Computed values

According to r2SCAN+D3(BJ), Ta₂W₃C₅ (space group Amm2) has a cell volume (20 atoms) of 214.5 Å³ and a volume per atom of 10.72 Å³. According to CHGNet 0.3.0+D3(BJ) (machine-learned potential), rock-salt LiCl (space group Fm-3m) has a cell volume of 128.4 Å³ and a number of atoms in the cell of 8. At the PET-OMat-S (machine-learned potential) level, NbW₃ (space group Immm) shows a cell volume of 133.0 Å³ and a number of atoms in the cell of 8. At the PBE level, CoFe (space group Pm3̄m) shows a cell volume of 23.10 Å³ and a number of formula units Z of 1. According to r2SCAN+rVV10, GdMg3Be(BF4)7F4 (space group P1) has a cell volume of 474.8 Å³ and a number of atoms in the cell of 44. According to r²SCAN, BaCa₄Mg (space group P4/mmm) has a cell volume of 257.1 Å³ and a number of atoms in the cell of 6. According to vdW-DF-cx, LaPbSbO₆ (space group P312) has a cell volume of 138.0 Å³ and a number of atoms in the cell of 9. At the rev-vdW-DF2 level, Ga₇AlSe₅S₃ (space group P3m1) shows a cell volume (16 atoms) of 380.1 Å³. According to r2SCAN+D3(BJ), YPd2Al3 (space group P6/mmm) has a cell volume of 103.0 Å³, a number of atoms in the cell of 6 and a volume per atom of 17.16 Å³. According to r2SCAN+rVV10, K5BrCl4 (space group R-3m) has a cell volume (hexagonal axes) of 935.1 Å³ and a number of formula units Z of 3. According to r²SCAN, LaPt₄Ag (space group F4̄3m) has a cell volume of 445.5 Å³ and a number of formula units Z of 4. At the PET-OMat-S (machine-learned potential) level, ZrAuGa (space group F4̄3m) shows a cell volume of 250.5 Å³ and a number of formula units Z of 4. According to HSE06, PtZnSi₄N₄ (space group P4₂/mcm) has a cell volume (20 atoms) of 590.1 Å³. At the r²SCAN level, Sr2Re6S11 (space group R-3c) shows a cell volume (hexagonal axes) of 2287 Å³ and a number of formula units Z of 6. At the r2SCAN+D3(BJ)-ATM level, Ta₄GaAlC₂ (space group P6̄m2) shows a cell volume (8 atoms) of 112.8 Å³. At the B1WC level, Rb₂TlRhF₆ (space group Fm3̄m) shows a cell volume (40 atoms) of 743.0 Å³ and a volume per atom of 18.57 Å³. According to MACE-MPA-0 (machine-learned potential), SrPdPt₄ (space group P6̄m2) has a cell volume of 114.5 Å³, a number of atoms in the cell of 6 and a volume per atom of 19.08 Å³. According to r²SCAN, SrCuSi (space group P-6m2) has a cell volume (3 atoms) of 67.80 Å³ and a volume per atom of 22.60 Å³. At the PBEsol+U level, Sm₂Rh₆BC (space group Fm3̄m) shows a cell volume (Z = 4) of 582.4 Å³. According to PBEsol, ZrTiNSe (space group P-6m2) has a cell volume of 112.9 Å³ and a number of atoms in the cell of 8. According to r2SCAN+rVV10, KGaCl₄ (space group Pnna) has a cell volume of 666.0 Å³ and a number of formula units Z of 4. At the rVV10 level, BaGaAlSe₄ (space group P4/nbm) shows a cell volume of 413.4 Å³, a number of atoms in the cell of 14 and a volume per atom of 29.53 Å³. At the PBEsol level, PtIr₂O₆ (space group P4₂/mnm) shows a cell volume (Z = 2) of 191.2 Å³. According to PBE, hexagonal Y2O2S (space group P-3m1) has a cell volume of 82.95 Å³, a number of formula units Z of 1 and a volume per atom of 16.59 Å³.